DFT results

When wurtzite BeO (No. 186) is calculated with PET-OMAD-S (machine-learned potential), the conventional cell volume is 27.51 Å³ and the number of formula units Z is 2.
When Y3Fe4Al2 (No. 2) is calculated with r2SCAN, the cell volume (Z = 2) is 322.9 Å³.
We ran r2SCAN on Ti2Cu (Fmmm) and found that its volume of the conventional unit cell (Z = 4) is 182.4 Å³.
When RbAu3Se2 (No. 164) is calculated with PBEsol, the unit-cell volume (6 atoms) is 168.0 Å³ and the volume per atom is 28.00 Å³.
We ran GFN1-xTB (tight binding) on B4N3As (No. 156) and found that its cell volume is 61.97 Å³ and its number of formula units Z is 1.
We ran HSE06+D3 on Ag8GeS6 (No. 33) and found that its volume of the conventional unit cell is 1147 Å³ and its number of formula units Z is 4.
When SrC2O2N2 (No. 9) is calculated with r2SCAN, the unit cell volume (Z = 12) is 1028 Å³.
When La2FeAlO6 (P4/mmm) is calculated with MACE-MPA-0 (machine-learned potential), the conventional cell volume (Z = 1) is 116.7 Å³.